Computed values

Ag5In2Cl12 in C2/m | r²SCAN+rVV10 | vibrational contribution to the entropy at 50 K 146 J/(mol K) | vibrational contribution to the entropy at 100 K 332 J/(mol K) | vibrational contribution to the entropy at 200 K 602 J/(mol K) | vibrational contribution to the entropy at 298 K 779 J/(mol K) | vibrational contribution to the entropy at 600 K 1102 J/(mol K) | vibrational contribution to the entropy at 1000 K 1341 J/(mol K)
CuZrF6 in P-1 | r2SCAN meta-GGA | vibrational contribution to the entropy at 50 K 21.6 J/(mol K) | vibrational contribution to the entropy at 100 K 67.2 J/(mol K) | vibrational contribution to the entropy at 200 K 150.4 J/(mol K) | vibrational contribution to the entropy at 298 K 214.4 J/(mol K) | vibrational contribution to the entropy at 600 K 341.6 J/(mol K) | vibrational contribution to the entropy at 1000 K 440.0 J/(mol K)
MgCdSn2P4 in I-4 | r²SCAN+rVV10 | vibrational contribution to the entropy at 50 K 32.0 J/(mol K) | vibrational contribution to the entropy at 100 K 83.2 J/(mol K) | vibrational contribution to the entropy at 200 K 174.4 J/(mol K) | vibrational contribution to the entropy at 298 K 241.6 J/(mol K) | vibrational contribution to the entropy at 600 K 372.8 J/(mol K) | vibrational contribution to the entropy at 1000 K 472.8 J/(mol K)
K3OCl in Pnma | r²SCAN+rVV10 | vibrational contribution to the entropy at 50 K 34.0 J/(mol K) | vibrational contribution to the entropy at 100 K 82.5 J/(mol K) | vibrational contribution to the entropy at 200 K 153.0 J/(mol K) | vibrational contribution to the entropy at 298 K 199.0 J/(mol K) | vibrational contribution to the entropy at 600 K 283.5 J/(mol K) | vibrational contribution to the entropy at 1000 K 347.0 J/(mol K)
yttrium manganese fluoride (Y2MnF8) in C2/m | r²SCAN+U | vibrational contribution to the entropy at 50 K 15 J/(mol K) | vibrational contribution to the entropy at 100 K 62 J/(mol K) | vibrational contribution to the entropy at 200 K 170 J/(mol K) | vibrational contribution to the entropy at 298 K 257 J/(mol K) | vibrational contribution to the entropy at 600 K 434 J/(mol K) | vibrational contribution to the entropy at 1000 K 571 J/(mol K)
BiMg2O6P in Pnma | r2SCAN meta-GGA | vibrational contribution to the entropy at 50 K 15 J/(mol K) | vibrational contribution to the entropy at 100 K 47 J/(mol K) | vibrational contribution to the entropy at 200 K 118 J/(mol K) | vibrational contribution to the entropy at 298 K 180 J/(mol K) | vibrational contribution to the entropy at 600 K 321 J/(mol K) | vibrational contribution to the entropy at 1000 K 439 J/(mol K)
delafossite CuLaO2 | r2SCAN meta-GGA | vibrational contribution to the entropy at 50 K 13.6 J/(mol K) | vibrational contribution to the entropy at 100 K 37.6 J/(mol K) | vibrational contribution to the entropy at 200 K 79.6 J/(mol K) | vibrational contribution to the entropy at 298 K 110.8 J/(mol K) | vibrational contribution to the entropy at 600 K 174.0 J/(mol K) | vibrational contribution to the entropy at 1000 K 223.2 J/(mol K)
lanthanum copper selenide (LaCuSe2) in P2/m | r²SCAN+rVV10 | vibrational contribution to the entropy at 50 K 22.0 J/(mol K) | vibrational contribution to the entropy at 100 K 63.2 J/(mol K) | vibrational contribution to the entropy at 200 K 122.8 J/(mol K) | vibrational contribution to the entropy at 298 K 160.4 J/(mol K) | vibrational contribution to the entropy at 600 K 229.2 J/(mol K) | vibrational contribution to the entropy at 1000 K 279.6 J/(mol K)
α-SrCN2 in Pnma | r2SCAN meta-GGA | vibrational contribution to the entropy at 50 K 8.0 J/(mol K) | vibrational contribution to the entropy at 100 K 26.0 J/(mol K) | vibrational contribution to the entropy at 200 K 60.4 J/(mol K) | vibrational contribution to the entropy at 298 K 86.0 J/(mol K) | vibrational contribution to the entropy at 600 K 140.0 J/(mol K) | vibrational contribution to the entropy at 1000 K 185.2 J/(mol K)
barium magnesium copper phosphide (Ba3Mg2Cu2P4) in P-3m1 | r2SCAN meta-GGA | vibrational contribution to the entropy at 50 K 42 J/(mol K) | vibrational contribution to the entropy at 100 K 129 J/(mol K) | vibrational contribution to the entropy at 200 K 273 J/(mol K) | vibrational contribution to the entropy at 298 K 372 J/(mol K) | vibrational contribution to the entropy at 600 K 557 J/(mol K) | vibrational contribution to the entropy at 1000 K 695 J/(mol K)
LiFrPo in P4/nmm | r²SCAN+rVV10 | vibrational contribution to the entropy at 50 K 40.5 J/(mol K) | vibrational contribution to the entropy at 100 K 75.3 J/(mol K) | vibrational contribution to the entropy at 200 K 119.4 J/(mol K) | vibrational contribution to the entropy at 298 K 147.3 J/(mol K) | vibrational contribution to the entropy at 600 K 198.6 J/(mol K) | vibrational contribution to the entropy at 1000 K 236.4 J/(mol K)
C6H6Li2O6 in C2/m | r²SCAN+rVV10 | vibrational contribution to the entropy at 50 K 16 J/(mol K) | vibrational contribution to the entropy at 100 K 56 J/(mol K) | vibrational contribution to the entropy at 200 K 146 J/(mol K) | vibrational contribution to the entropy at 298 K 228 J/(mol K) | vibrational contribution to the entropy at 600 K 436 J/(mol K) | vibrational contribution to the entropy at 1000 K 632 J/(mol K)